DFT-PBE predicts that Pt3Rb2Se4 in Fmmm has a conventional cell volume of 1053 Å³ and a number of formula units Z of 4.

DFT (r2SCAN) gives Bi3KO4Cl2 in Amm2 a conventional cell volume (20 atoms) of 393.4 Å³.

DFT-PBEsol predicts that Ir2Te in P63/mmc has a conventional cell volume (6 atoms) of 109.8 Å³.

PET-OMat-S (machine-learned potential) gives ScAgSe2 in P-3m1 a conventional cell volume (4 atoms) of 88.31 Å³.

DFT-PBEsol gives Au3RbPBr in P3m1 a conventional cell volume of 169.3 Å³ and a number of formula units Z of 1.

PET-OMat-S (machine-learned potential) predicts that PdNi3Si8 in Pm-3m has a conventional cell volume (12 atoms) of 168.7 Å³.

HISS+SOC gives In4AuAgNi2Cu2 in Cm a conventional cell volume of 347.9 Å³, a number of formula units Z of 2 and a volume per atom of 17.40 Å³.

DFT (r2SCAN) gives Ti4Hg2InC3 in P3m1 a conventional cell volume of 146.5 Å³, a number of formula units Z of 1 and a volume per atom of 14.65 Å³.